Calculated properties

Within r2SCAN+U+rVV10, MgV8O20 (magnesium vanadium oxide) in Pm, no. 6 is found to have a Cv(50 K) of 75 J/(mol K), a Cv(100 K) of 206 J/(mol K), a Cv(200 K) of 406 J/(mol K), a Cv(298 K) of 516 J/(mol K), a Cv(600 K) of 650 J/(mol K) and a Cv(1000 K) of 693 J/(mol K).
Within r²SCAN, PrNiSb2 in P4/nmm (remark: 4f levels left out) is found to have a convex hull distance ΔE_hull of 44 meV/atom, a density of states at the Fermi energy of 0.57 per eV per atom, a band value of the electronic specific heat coefficient of 5.32 mJ/(mol K²), a ρ_calc of 7.67 g/cc and a DFT+SOC formation energy of -0.805 eV/atom.
Within r²SCAN, the Y-Zn-Sn compound Y3ZnSn2 in Pnma, no. 62 is found to have a convex hull distance ΔE_hull of 37 meV/atom, a cohesive energy of the solid of 4.14 eV/atom, a density of states at the Fermi energy of 0.51 per eV per atom, a band value of the electronic specific heat coefficient of 7.20 mJ/(mol K²), a ρ_calc of 5.98 g/cc and a DFT+SOC formation energy of -0.746 eV/atom.
LuCu2O4 in I41/a was studied in r²SCAN, where its S_vib(50 K) equals 7.7 J/(mol K), its S_vib(100 K) equals 32.2 J/(mol K), its S_vib(200 K) equals 86.8 J/(mol K), its S_vib(298 K) equals 135.8 J/(mol K), its S_vib(600 K) equals 240.8 J/(mol K) and its S_vib(1000 K) equals 326.2 J/(mol K).